{"compound": "ScV4C4", "space_group": "I4/m, #87", "method": "r2SCAN meta-GGA", "cell volume (Z = 2) [Å³]": 194.0}
{"compound": "zinc blende ZnSe", "space_group": "F-43m, #216", "method": "vdW-DF3-opt2", "cell volume (8 atoms) [Å³]": 182.5}
{"compound": "Pr4Ni2GaGe4", "space_group": "C2/m, #12", "method": "GGA-PBE", "cell volume (Z = 2) [Å³]": 477.2, "volume per atom [Å³]": 21.69}
{"compound": "HgBeTe2", "space_group": "I-42d, #122", "method": "r2SCAN meta-GGA", "cell volume [Å³]": 450.7, "number of formula units Z": 4}